When BaCa26O27 in Fm-3m is calculated with r2SCAN0, the volume of the unit cell is 3009 Å³ and the number of atoms in the cell is 216.
We ran MACE-MPA-0 (machine-learned potential) on Tl2CdGeTe4 in I-42m and found that its volume of the unit cell (16 atoms) is 543.0 Å³ and its volume per atom is 33.94 Å³.
When BaSc2Te4O12 in P-1 is calculated with PBEsol, the volume of the unit cell is 313.5 Å³ and the number of formula units Z is 1.
When Mg2ZnS2Te in Cmc21 is calculated with vdW-DF2, the volume of the unit cell is 646.8 Å³ and the number of formula units Z is 4.
When LaRuP in P213 is calculated with r2SCAN, the volume of the unit cell (Z = 4) is 248.8 Å³.
We ran r2SCANh on SnGe3O8 in Immm and found that its volume of the unit cell is 237.4 Å³ and its number of formula units Z is 2.
We ran r2SCAN on MgAu6Zn5 in Cmmm and found that its volume of the unit cell is 381.4 Å³, its number of atoms in the cell is 24 and its volume per atom is 15.89 Å³.
We ran r2SCAN on alpha-CsPbI3 in Pm-3m and found that its volume of the unit cell is 254.5 Å³ and its number of formula units Z is 1.
When Sn3Si2C3 in Fmm2 is calculated with MACE-MPA-0 (machine-learned potential), the volume of the unit cell (Z = 4) is 546.5 Å³.
We ran MEAM (force field) on Cr5Fe3 in Cmmm and found that its volume of the unit cell (Z = 2) is 190.1 Å³ and its volume per atom is 11.88 Å³.
When ScCoH3 in Pm-3m is calculated with r2SCAN, the volume of the unit cell is 36.80 Å³, the number of formula units Z is 1 and the volume per atom is 7.360 Å³.
We ran PBE on In5P4As in I-4 and found that its volume of the unit cell (20 atoms) is 537.4 Å³.
When In3As2Sb in P3m1 is calculated with PBEsol, the volume of the unit cell (Z = 1) is 182.1 Å³.
When Ruddlesden-Popper Sr2TiO4 in I4/mmm is calculated with SevenNet-l3i5 (machine-learned potential), the volume of the unit cell (Z = 2) is 195.6 Å³ and the volume per atom is 13.97 Å³.
When Ruddlesden-Popper Sr2SnO4 in I4/mmm is calculated with r2SCAN, the volume of the unit cell is 207.8 Å³ and the number of atoms in the cell is 14.
When NaInSn2 in P212121 is calculated with r2SCANh, the volume of the unit cell is 474.7 Å³, the number of atoms in the cell is 16 and the volume per atom is 29.67 Å³.
We ran MS-PBEl on SrLaAg2Ge2 in P-3m1 and found that its volume of the unit cell is 151.0 Å³ and its number of formula units Z is 1.
We ran r2SCAN on CaThSc2Si2 in P4/nmm and found that its volume of the unit cell (Z = 2) is 291.7 Å³.
We ran PBE on CaRe2B6 in Immm and found that its volume of the unit cell is 182.3 Å³, its number of formula units Z is 2 and its volume per atom is 10.13 Å³.
When CaIn2Sb in P4/mmm is calculated with PET-MAD-S 1.6 (machine-learned potential), the volume of the unit cell is 108.3 Å³ and the number of atoms in the cell is 4.
We ran MACE-MPA-0 (machine-learned potential) on Ir5Sn7 in I4mm and found that its volume of the unit cell (24 atoms) is 487.3 Å³.
When Ba2Rh2Si3Ge3 in C2 is calculated with PBEsol, the volume of the unit cell (20 atoms) is 394.5 Å³.
We ran r2SCAN on Pa2O4Se in R-3m and found that its volume of the unit cell (hexagonal axes) is 299.7 Å³ and its number of formula units Z is 3.
When P8O17 in P1 is calculated with r2SCAN+D4, the volume of the unit cell (Z = 1) is 338.2 Å³ and the volume per atom is 13.53 Å³.
When Ti2Ru3Sn in P-3m1 is calculated with r2SCAN, the volume of the unit cell (6 atoms) is 90.07 Å³ and the volume per atom is 15.01 Å³.
We ran r2SCAN on TmCuW2O8 in P2/c and found that its volume of the unit cell is 286.8 Å³ and its number of formula units Z is 2.
When ScHF2 in P4/mmm is calculated with SevenNet-0 (machine-learned potential), the volume of the unit cell is 68.01 Å³, the number of atoms in the cell is 4 and the volume per atom is 17.00 Å³.
When BaLaTaO5 in P21/c is calculated with r2SCAN, the volume of the unit cell is 977.3 Å³ and the number of formula units Z is 8.
When YCrCo6 in P4/mmm is calculated with PET-OMat-S (machine-learned potential), the volume of the unit cell is 98.99 Å³ and the number of atoms in the cell is 8.
When MgZnY4Sc2N2 in I4/mmm is calculated with optB86b-vdW, the volume of the unit cell is 409.8 Å³, the number of atoms in the cell is 20 and the volume per atom is 20.49 Å³.
When MoSn2S3Se3 in Cm is calculated with rev-vdW-DF2, the volume of the unit cell (Z = 2) is 424.8 Å³.
When Sr3TiAl2O9 in P-3m1 is calculated with GAM, the volume of the unit cell is 176.0 Å³, the number of atoms in the cell is 15 and the volume per atom is 11.74 Å³.